DFT results

Crystal & Symmetry & Functional & ħω_p (intraband, unscreened) [eV] & Lowest bare plasma energy over all polarisations [eV] & Lowest plasmon frequency [eV] & Q$_{LSP}$ (−ε′/ε″) at 633 nm & Fraction of incident sunlight absorbed by an opaque specimen [%] & Luminous transmittance T$_{lum}$ for a 10 nm thin film [%] \\
\hline
Ca$_2$MgPd$_2$ & C2/c & DFT (r2SCAN) & 4.12 & 3.59 & 8.23 & 1.1 & 35 & 47 \\